Calculated properties

| compound | symmetry | case | theory | result |
|---|---|---|---|---|
| KCaHfSbO₆ | #216 | 121Sb Mössbauer spectrum | r2SCAN | Sb Mössbauer isomer shift with respect to InSb 9.20 mm/s; e²qQ for Sb 0.00 mm/s |
| 4H-SiC | - | germanium at the silicon position (Ge_Si) | HSE06 | total magnetization for charge state q = 0 0 μ_B |